Calculated properties

Q: What does r2SCAN meta-GGA give for orthorhombic Ge4La3Ni4 (#71)?
A: The magnetization M is 0.00 μB/atom.

Q: What does r2SCAN+rVV10 give for hexagonal K2PtS2 (#189)?
A: The magnetization M is 0.00 μB/atom.

Q: What does DFT (PBE) give for Cs6PtI2 (Fm-3m)?
A: The magnetization M is 0.00 μB/atom.

Task: estimate the DFT (PBEsol) result for tetragonal AuLaSb2 (#129).
Answer: magnetization M 0.00 μB/atom

Task: estimate the r2SCAN meta-GGA result for rhombohedral P4Si2Ta (#160).
Answer: magnetization M 0.05 μB/atom

Task: estimate the r2SCAN meta-GGA result for monoclinic Al5Cr3Mn4O16 (#3).
Answer: magnetization M 0.04 μB/atom

Task: estimate the DFT (PBE) result for Sr2Cu3O6 (C2/m).
Answer: magnetization M 0.00 μB/atom

Q: What does r2SCAN meta-GGA give for nordenskiöldine (B2CaO6Sn)?
A: The magnetization M is 0.00 μB/atom.